Simulation summary

Sc₅PdAg₄ (space group P4/mmm) / DFT (r2SCAN) / Pd-site Vzz: -0.83 ×10²¹ V/m² / EFG asymmetry parameter η at the Pd site: 0.00 / magnitude of the Pd quadrupole coupling constant: 13.2 MHz / position of the highest-frequency peak in the palladium NQR spectrum: 3.96 MHz
BaCe₂MnN₄ (space group Cmcm) / DFT (r2SCAN) / Ba-site Vzz: 10.3 ×10²¹ V/m² / EFG asymmetry parameter η at the Ba site: 0.67 / magnitude of the Ba quadrupole coupling constant: 58.5 MHz / position of the highest-frequency peak in the barium NQR spectrum: 31.4 MHz / Mn-site Vzz: 4.20 ×10²¹ V/m² / EFG asymmetry parameter η at the Mn site: 0.20
LiSbBr₆ (space group C2/m) / r2SCAN+rVV10 / Li-site Vzz: 0.041 ×10²¹ V/m² / EFG asymmetry parameter η at the Li site: 0.12 / magnitude of the Li quadrupole coupling constant: 0.039 MHz / position of the highest-frequency peak in the lithium NQR spectrum: 0.020 MHz / Sb-site Vzz: -0.62 ×10²¹ V/m² / EFG asymmetry parameter η at the Sb site: 0.44
DyAgGe (space group P-62m) / DFT (r2SCAN) / Ag-site Vzz: -1.61 ×10²¹ V/m² / EFG asymmetry parameter η at the Ag site: 0.17